Calculations on ferroelectric LiNbO3 (#161) with DFT-PBEsol yield a volume of the unit cell (hexagonal axes) of 317.9 Å³, a number of atoms in the cell of 30 and a volume per atom of 10.60 Å³.
Calculations on Ni2FeO3(OH) (Pm) with r²SCAN+U yield a volume of the unit cell of 73.68 Å³ and a number of atoms in the cell of 8.